H at an interstitial site (H_i) in cubic Zn4Te3Se in P-43m, cubic (under the most favorable growth conditions for the defect) was studied in r²SCAN+rVV10 with HSE06 band edges, where its energy of formation for net charge +1 with the electron chemical potential at the VBM equals 1.08 eV and its energy of formation for net charge -1 with the electron chemical potential at the VBM equals 3.40 eV.

A vacancy on the Se sublattice (V_Se) in hexagonal W2MoTe2Se4 in P-6m2, hexagonal (2h (1/3, 2/3, z) site with z = 0.25, growth conditions minimizing the defect formation energy) was studied in r²SCAN+rVV10 with HSE06 band edges, where its energy of formation for net charge 0 with the electron chemical potential at the VBM equals 2.65 eV, its energy of formation for net charge -1 with the electron chemical potential at the VBM equals 3.51 eV and its energy of formation for net charge -2 with the electron chemical potential at the VBM equals 4.51 eV.

Within r²SCAN with HSE06 band edges, Ce on Mg's site in Mg3Al2Si3O12 in Ia-3d (in the growth that favours it most) is found to have an energy of formation for net charge +2 with the electron chemical potential at the VBM of -6.06 eV, an energy of formation for net charge +1 with the electron chemical potential at the VBM of -2.94 eV, an energy of formation for net charge 0 with the electron chemical potential at the VBM of 3.70 eV, an energy of formation for net charge -1 with the electron chemical potential at the VBM of 10.05 eV and an energy of formation for net charge -2 with the electron chemical potential at the VBM of 17.57 eV.

Within r²SCAN+rVV10 with HSE06 band edges, Cu on the Sb site (Cu_Sb) in chalcostibite-type CuSbSe2 (under the most favorable growth conditions for the defect) (remark: further charges may be stable) is found to have an energy of formation for net charge -1 with the electron chemical potential at the VBM of 1.25 eV, an energy of formation for net charge -2 with the electron chemical potential at the VBM of 1.42 eV and an energy of formation for net charge -4 with the electron chemical potential at the VBM of 3.04 eV.